Computed values

[DFT-LDA] gallium monoselenide, 2D sheet, two layers, parallel, Se over a deeper Se: binding energy of the two layers = 0.142 J/m²
[PBEsol+D3(BJ)] GaTeSiAs, 2D sheet, two layers, turned 180°, Te over As: binding energy of the two layers = 0.343 J/m²
[DFT-LDA] HfSSe, 2D sheet, two layers, parallel, Se over S: binding energy of the two layers = 0.100 J/m²
[DFT-LDA] WSTe, 2D sheet, two layers, turned 180°, S over W: binding energy of the two layers = 0.242 J/m²